First-principles data

CaCdTi2O6 [R3, no. 146]
functional: r²SCAN
cell volume (hexagonal axes, Z = 3): 339.3 Å³
volume per atom: 11.31 Å³

sulfurous anhydride (SO2) [Aea2, no. 41]
functional: r2SCAN+rVV10
cell volume: 203.5 Å³
number of atoms in the cell: 12

LuVBiO [Pmma]
functional: r²SCAN
cell volume (Z = 2): 168.0 Å³

Rh2Pd3Pt3 [C222]
functional: r2SCAN+SOC
cell volume: 235.6 Å³
number of formula units Z: 2